Calculated properties

r2SCAN+U+rVV10 run on WK2Br4Cl2 [C2/m] finished: mean spins with what they induce (W) = 2 μB
r2SCAN+U+rVV10 run on Na2Cu(CO3)2·3H2O [P21/c] finished: mean spins with what they induce (Cu) = 1 μB
r2SCAN+rVV10 run on AuS2O6F2 [P-1] finished: mean spins with what they induce (Au) = 1 μB
r²SCAN run on MnSr4N4 [P-1] (remark: With all its spins parallel, the crystal lies 42 meV per spin above this order in r2SCAN, which is far more than in the model. So its spins don't follow the model, and none of these values can be relied on) finished: mean spins with what they induce (Mn) = 1.78 μB
r2SCAN+U run on CrLi6O5Br [I-4m2] finished: mean spins with what they induce (Cr) = 1 μB